Simulation summary

* ScIn3Bi2O4 (Amm2): SevenNet-0 (machine-learned potential) (remark: doubtful: the cell and its end members may not have kept one structure) energy of mixing from Sc2BiO2 and In2BiO2 in the I4/mmm structure -35.25 meV/atom